Ba2CoLiN (#123) by BEEF-vdW -> bulk modulus 44 GPa
LiCrTe2 (#227) by r2SCAN+rVV10 -> bulk modulus 45 GPa
NaGdMnTiO6 (#7) by DFT-r2SCAN -> bulk modulus 192 GPa
ordered Hf0.5Zr0.5GeAs (#99) by DFT-HSE06 -> bulk modulus 121 GPa
Ta3In (#123) by r2SCAN+rVV10 -> bulk modulus 176 GPa
Y4Sb3Bi (#13) by PET-OMat-S (machine-learned potential) -> bulk modulus 56 GPa
InF2 (#15) by DFT-r2SCAN -> bulk modulus 28 GPa
ZrOsGa (#189) by SevenNet-l3i5 (machine-learned potential) -> bulk modulus 182 GPa
Sc5Au4Zn (#123) by DFT-r2SCAN -> bulk modulus 108 GPa
Bi2CdO4 (#141) by DFT-r2SCAN -> bulk modulus 34 GPa
Sr4Zn2In (#166) by DFT-r2SCAN -> bulk modulus 21 GPa
CeBC (Cmcm) by DFT-r2SCAN -> bulk modulus 140 GPa
Sr6Cr2Ge3MoO18 (P-3m1) by DFT-r2SCAN -> bulk modulus 181 GPa
YMgZn2 (#225) by DFT-r2SCAN -> bulk modulus 66 GPa
Sr5Pa3O12 (#189) by DFT-r2SCAN -> bulk modulus 98 GPa
Na2HfTeO6 (#148) by MACE-MPA-0 (machine-learned potential) -> bulk modulus 126 GPa